DFT results

PbAgBi [P63mc], at the lattice parameters of CdAgBi by HISS => calculated band gap 0.00 eV
ScZrCoPt [F-43m] by r²SCAN => plasma frequency 2.44 eV, rms Fermi velocity 2.52 ×10⁵ m/s, resistivity times mean free path 24.0 ×10⁻¹⁶ Ω m²
YNi2Al2 [P4/nmm] by r²SCAN => colour CIELAB (L*) 81, colour CIELAB (a*) 0.00, colour CIELAB (b*) 8, colour CIELAB (C*) 8
ScZrCoRu [F-43m] by r²SCAN => net magnetic moment 0.00 μB per atom
spinel MgSc2Te4 by r²SCAN => mean static permittivity 15.0, mean polar phonon 31 meV, mean phonon 18 meV
brownmillerite Ca2Al2O5, nitrogen incorporated on the oxygen sublattice (N_O), Wyck. 8c, x/a = 0.14, y/b = 0.06, z/c = 0.48 by r2SCAN with HSE06 band edges (remark: further charges may be stable) => emission width at 300 K (electron capture at charge 0) 0.74 eV
TiSi2O6 [C2/c], electron carriers by r2SCAN + spin-orbit coupling (remark: The electrons are so heavy that they may hop rather than move in bands, which the calculation assumes) => highest power factor over relaxation time (300 K) 7.7 ×10¹⁰ W/(m K² s), highest power factor over relaxation time (600 K) 7.2 ×10¹⁰ W/(m K² s), highest power factor over relaxation time (900 K) 6.6 ×10¹⁰ W/(m K² s)
Sc2Rh5B2P [P4/mbm] by r²SCAN => interband ε2 (3 eV) 16, interband ε2 (5 eV) 13
Sr2CrNpS6 [P21/c] by r²SCAN => site moments (Cr) 2.68 μB, site moments (Np) 2.40 μB
BCH glass (atomic ratio B:C:H = 25:43:32, 2.374 g/cm3) by r2SCAN+rVV10 (remark: a learned potential made the glass; the glass is under strong stress) => harmonic heat capacity (100 K) 0.145 J/(g K), harmonic heat capacity (150 K) 0.326 J/(g K), harmonic heat capacity (200 K) 0.535 J/(g K), harmonic heat capacity (250 K) 0.754 J/(g K), harmonic heat capacity (300 K) 0.970 J/(g K), harmonic heat capacity (400 K) 1.36 J/(g K)
InZrTe [P4/nmm] by HSE => calculated band gap 0.00 eV
BaSrMgP2 [Cmc21] by r2SCAN + spin-orbit coupling => undoped Seebeck coefficient with scattering by density of states (900 K) -567 μV/K